Computed values

- BaSeO$_{4}$ (P2$_{1}$/c), at 300 K: r²SCAN isochoric heat capacity 1.90 MJ/(m³ K)
- AgSO4 (P-1), at 300 K: r²SCAN isochoric heat capacity 2.05 MJ/(m³ K)
- P2O5 (Fdd2), at 600 K: r²SCAN isochoric heat capacity 2.70 MJ/(m³ K)
- SrTi$_{4}$(AsO$_{4}$)$_{6}$ (R-3), at 300 K: r²SCAN isochoric heat capacity 2.11 MJ/(m³ K)